DFT results

B20 CoSi (space group P213) (double counting: fixed, bands: r2scan, kelvin: 600) was studied in r2SCAN+DMFT at 600 K with a fixed double counting, paramagnetic, where its Eg (DMFT, paramagnetic) equals 0.0 eV, its mass renormalisation factor within DMFT equals 1.30, its γ_DMFT per f.u. equals 0.9 mJ/(mol K²) and its maximum persistent local magnetic moment along one axis in the paramagnetic state (DMFT) equals 0.10 μB. Experimentally, CoSi (B20, P213) has a Sommerfeld coefficient of 1.1 mJ/(mol K²).